Q: What does hybrid DFT (HSE06) give for half-Heusler ZrPtSn?
A: The theoretical energy band gap is 1.30 eV.

Q: What does DFT (r2SCAN) give for Pd4SnSi (Pnma)?
A: The (ρλ)_max (worst transport axis) is 26.5 ×10⁻¹⁶ Ω m².